HSE06+BSE gives lanthanum yttriate (P3m1) (-2.25% biaxial strain in (0001), no Poisson relaxation) (remark: doubtful) a binding energy of the lowest direct exciton of 0.645 eV, an energy of the lowest bright exciton of 5.377 eV and a refractive index at 589 nm with excitons of 2.200.
r²SCAN gives the (11-1) surface of NbO2 (P21/c) a surface energy of 1.2 J/m2.
BEEF-vdW predicts that Ti4C3 (R3m) (remark: doubtful: it includes the strain energy of another functional's geometry) has an energy of formation of -0.8 eV/atom.
r²SCAN gives Zr4Pt (I4/m) a resistivity times mean free path along worst axis of 15.9 ×10⁻¹⁶ Ω m².
r2SCAN+rVV10 shifted to the HSE06 gap predicts that Cs2CeAg2Se4 (C2/m) has a theoretical onset above band gap of 0.32 eV, an onset of direct absorption at 10 per μm of 2.03 eV, a direct absorption at 589 nm of 15 per μm and an efficiency of an ideal solar cell 0.5 μm thick by direct absorption of 20.4 %.
r2SCAN shifted to the HSE06 gap gives LaRuSbO6 (P312) a refractive index at long wavelengths of 2.23, an electronic permittivity of 4.95, a refractive index at 589 nm of 2.25, a birefringence at long wavelengths of 0.299, a birefringence at 589 nm of 0.285 and an onset of direct absorption at 1 per μm of 1.81 eV.
HSE06 predicts that YAgSn2S4 (P2/m) (+2% uniaxial strain along [001]) has a theoretical band gap of 1.2 eV.
r2SCAN with spin–orbit coupling gives AISe (R-3m) (remark: The undoped crystal's own electrons and holes change the coefficient by 10 μV/K or more up to 10²¹ per cm³ at 300 K, up to 10²¹ at 600 K and up to 10²¹ at 900 K, and the second set's often at heavier doping and lower temperature too. Those values hang on the overlap, and on giving electrons and holes the same relaxation time. r2SCAN can close a real gap. HSE06 gives these bands a gap of 0.15 eV) a undoped Seebeck coefficient (a, 300 K) of 20 μV/K, a undoped Seebeck coefficient (a, 600 K) of 22 μV/K, a undoped Seebeck coefficient (a, 900 K) of 19 μV/K, a undoped Seebeck coefficient (c, 300 K) of 51 μV/K, a undoped Seebeck coefficient (c, 600 K) of 63 μV/K and a undoped Seebeck coefficient (c, 900 K) of 62 μV/K.
r2SCAN+U gives Bi2CuIrO6 (P-1) a net moment of 0.0 μB/atom.
r2SCAN with HSE06 band edges predicts that O vacancy in SrHfSi3O9 (P-6c2) (site 6k at 0.42 0.29 0.25) (remark: further charges may be stable) has a zero phonon line (electron capture at charge +2) of 3.50 eV, a relaxation energy (electron capture at charge +2) of 2.25 eV, a mean phonon energy (electron capture at charge +2) of 43 meV, a lower bound on the Huang Rhys factor (electron capture at charge +2) of 52.4, a classical barrier to nonradiative capture (electron capture at charge +2) of 0.17 eV and an emission peak if radiative (electron capture at charge +2) of 1.25 eV.
r2SCAN with spin–orbit coupling predicts that NbCoNiZn (F-43m) has an orbital moments (spins along a, Nb) of 0.003 μB, an orbital moments (spins along a, Co) of 0.045 μB and an orbital moments (spins along a, Ni) of 0.029 μB.
r2SCAN+rVV10 predicts that CsRh5Te8 (C2/m) has a plasma frequency of 1.73 eV, a rms Fermi velocity of 3.03 ×10⁵ m/s, a resistivity times mean free path of 53.4 ×10⁻¹⁶ Ω m², a lowest plasma frequency of 1.04 eV, a highest plasma frequency of 2.16 eV and a resistivity times mean free path along best axis of 35.2 ×10⁻¹⁶ Ω m².
r²SCAN predicts that InTi5S8 (C2/m) has an elastic constant (C44) of 37.7 GPa, an elastic constant (C55) of 34.5 GPa, an elastic constant (C66) of 46.1 GPa, an elastic constant (C15) of 2.7 GPa, an elastic constant (C25) of 3.3 GPa and an elastic constant (C35) of 11.6 GPa.
r2SCAN with HSE06 band edges predicts that silicon on the magnesium site in dimagnesium silicate (Cmc2_1) (Wyckoff position 4a (0, 0.36, 0.17)) (remark: further charges may be stable) has a transition level above valence band (+2/0) of 5.36 eV and a transition level below conduction band (+2/0) of 1.39 eV.
r2SCAN+rVV10 gives C20H34N2NiO4P2S4 (P-1) a magnetisation of 0.035 T.
PET-OMat-S+D3(BJ) (machine-learned potential) predicts that ordered In0.5Al0.5P (R3m) (+3% isotropic strain within the (11-20) plane) has a volume of 24 Å³/atom.